Cu2SiTe3 in Imm2, (101) surface, ending in 3 Te over Si by r2SCAN+rVV10 => work function 5.50 eV